When Ir$_3$Ni [R$\bar{3}$m, rhombohedral] is calculated with r2SCAN, the total magnetization is 0.65 μB per formula unit.
When HfVO4 [P4/nmm] is calculated with r2SCAN (remark: another spin order may be lower), the magnetic moment per formula unit is 1.00 μB.